Calculated properties

Compound, Space group, Functional, Result
WMo3Te6Se2, "P-6m2, No. 187", r²SCAN+rVV10 shifted to the HSE06 gap, refractive index at long wavelengths 3.84; electronic permittivity 14.7; refractive index at 589 nm 4.65; birefringence at long wavelengths 0.796; birefringence at 589 nm 1.099; onset of direct absorption at 1 per μm 1.42 eV
KAgZrSeS2, P21/m, DFT-r2SCAN, "rms displacement at 298 K (K, a) 0.155 Å; rms displacement at 298 K (K, b) 0.132 Å; rms displacement at 298 K (K, c) 0.168 Å; rms displacement at 298 K (Ag, a) 0.166 Å; rms displacement at 298 K (Ag, b) 0.121 Å; rms displacement at 298 K (Ag, c) 0.133 Å"